{"compound": "ZrNi3Ga2", "space_group": "P63/mmc", "method": "DFT (r2SCAN)", "volume of the unit cell [Å³]": 162.7, "number of atoms in the cell": 12}
{"compound": "TiNb5Ir2", "space_group": "#115", "method": "DFT (PBEsol)", "volume of the unit cell [Å³]": 131.3, "number of atoms in the cell": 8, "volume per atom [Å³]": 16.41}
{"compound": "ZrMo7", "space_group": "#123", "method": "DFT (PBEsol)", "volume of the unit cell [Å³]": 126.8, "number of atoms in the cell": 8, "volume per atom [Å³]": 15.85}
{"compound": "Te2O3F2", "space_group": "P-1", "method": "r²SCAN+D4", "volume of the unit cell [Å³]": 202.0, "number of atoms in the cell": 14}
{"compound": "PbGeSi4", "space_group": "#156", "method": "DFT (r2SCAN)", "volume of the unit cell [Å³]": 140.5, "number of formula units Z": 1}
{"compound": "ScZn2", "space_group": "#191", "method": "DFT (r2SCAN)", "volume of the unit cell [Å³]": 51.36, "number of formula units Z": 1, "volume per atom [Å³]": 17.12}
{"compound": "C7H6N4Te", "space_group": "#2", "method": "rVV10", "volume of the unit cell (Z = 2) [Å³]": 403.2}
{"compound": "MoW2N3", "space_group": "R32", "method": "TPSS", "volume of the unit cell (hexagonal axes) [Å³]": 184.0, "number of atoms in the cell": 18}